DFT results

With r2SCAN, we obtain for Li2PtH6 (space group Fm-3m) a cell volume (Z = 4) of 300.6 Å³ and a volume per atom of 8.350 Å³.
Calculations on Ta2Pt3 (space group Cmcm) with PET-MAD-S 1.6 (machine-learned potential) yield a cell volume of 326.1 Å³, a number of formula units Z of 4 and a volume per atom of 16.31 Å³.